DFT results

compound & space group & theory & result \\
\hline
K2ZnSn2Se6 & P4/ncc & r²SCAN+rVV10 shifted to the HSE06 gap & zero-frequency electronic refractive index 2.37; ε_inf 5.60; index of refraction at 589 nm 2.56; optical birefringence (λ → ∞) 0.266; birefringence at 589 nm 0.332; direct absorption onset at α = 1 μm⁻¹ 2.70 eV \\
La2ZrN2S2 & I4/mmm & r²SCAN shifted to the HSE06 gap & zero-frequency electronic refractive index 2.76; ε_inf 7.60; index of refraction at 589 nm 2.93; optical birefringence (λ → ∞) 0.053; birefringence at 589 nm 0.137; direct absorption onset at α = 1 μm⁻¹ 1.67 eV \\
LiMoO2(PO4) & Pbcn & r²SCAN shifted to the HSE06 gap & zero-frequency electronic refractive index 1.83; ε_inf 3.36; index of refraction at 589 nm 1.88; optical birefringence (λ → ∞) 0.126; birefringence at 589 nm 0.133; Abbe number 25 \\
Ba3SrSn2O6 & P-3m1 & r²SCAN shifted to the HSE06 gap & zero-frequency electronic refractive index 2.09; ε_inf 4.38; index of refraction at 589 nm 2.22; optical birefringence (λ → ∞) 0.064; birefringence at 589 nm 0.145; Abbe number 9.5 \\
KLiHg2Br6 & R-3 & r²SCAN+rVV10 shifted to the HSE06 gap & zero-frequency electronic refractive index 1.92; ε_inf 3.67; index of refraction at 589 nm 1.99; optical birefringence (λ → ∞) 0.290; birefringence at 589 nm 0.351; Abbe number 15 \\
BaVO3 & C2221 & r²SCAN+U shifted to the HSE06 gap & zero-frequency electronic refractive index 2.40; ε_inf 5.75; index of refraction at 589 nm 2.70; optical birefringence (λ → ∞) 0.072; birefringence at 589 nm 0.120; direct absorption onset at α = 1 μm⁻¹ 2.40 eV \\
BOYS & R-3 & r²SCAN shifted to the HSE06 gap & zero-frequency electronic refractive index 1.71; ε_inf 2.93; index of refraction at 589 nm 1.73; optical birefringence (λ → ∞) 0.013; birefringence at 589 nm 0.013; Abbe number 62 \\
KTlCu2Cl6 & R-3 & r²SCAN+rVV10 shifted to the HSE06 gap & zero-frequency electronic refractive index 2.34; ε_inf 5.49; index of refraction at 589 nm 2.95; optical birefringence (λ → ∞) 0.621; birefringence at 589 nm 0.848; direct absorption onset at α = 1 μm⁻¹ 1.33 eV \\
Cu2Fe3Sb(PO4)6 & P1 & r²SCAN+U shifted to the HSE06 gap & zero-frequency electronic refractive index 1.75; ε_inf 3.08; index of refraction at 589 nm 1.80; optical birefringence (λ → ∞) 0.085; birefringence at 589 nm 0.109; Abbe number 20 \\
RbLiTiO3 & Cmcm & r²SCAN shifted to the HSE06 gap & zero-frequency electronic refractive index 1.87; ε_inf 3.48; index of refraction at 589 nm 1.90; optical birefringence (λ → ∞) 0.092; birefringence at 589 nm 0.097; Abbe number 36 \\
Gd6NpO12 & R-3 & r²SCAN shifted to the HSE06 gap & zero-frequency electronic refractive index 2.04; ε_inf 4.18; index of refraction at 589 nm 2.09; optical birefringence (λ → ∞) 0.048; birefringence at 589 nm 0.052; Abbe number 31 \\
CaAgInF6 & P4_2nm & r²SCAN shifted to the HSE06 gap & zero-frequency electronic refractive index 1.49; ε_inf 2.21; index of refraction at 589 nm 1.50; optical birefringence (λ → ∞) 0.020; birefringence at 589 nm 0.020; Abbe number 63 \\
C10H8CdClN3O2 & P-1 & r²SCAN+rVV10 shifted to the HSE06 gap & zero-frequency electronic refractive index 1.79; ε_inf 3.21; index of refraction at 589 nm 1.85; optical birefringence (λ → ∞) 0.376; birefringence at 589 nm 0.445; Abbe number 19 \\
BiAlSe3 & Ama2 & r²SCAN shifted to the HSE06 gap+SOC & zero-frequency electronic refractive index 3.00; ε_inf 9.02; index of refraction at 589 nm 3.89; optical birefringence (λ → ∞) 0.084; birefringence at 589 nm 0.216; direct absorption onset at α = 1 μm⁻¹ 1.88 eV \\
MgCr3(SO4)6 & R3 & r²SCAN+U shifted to the HSE06 gap & zero-frequency electronic refractive index 1.94; ε_inf 3.78; index of refraction at 589 nm 1.83; optical birefringence (λ → ∞) 0.050; birefringence at 589 nm 0.691; direct absorption onset at α = 1 μm⁻¹ 1.44 eV \\
MgPo(BO3)2 & R-3 & r²SCAN shifted to the HSE06 gap+SOC & zero-frequency electronic refractive index 2.07; ε_inf 4.27; index of refraction at 589 nm 2.15; optical birefringence (λ → ∞) 0.116; birefringence at 589 nm 0.135; Abbe number 17 \\